Computed values

Formula & Method & C11 [GPa] & C12 [GPa] & C44 [GPa] \\
\hline
C15 UMn₂ & r²SCAN & 155 & 24.4 & 66.2 \\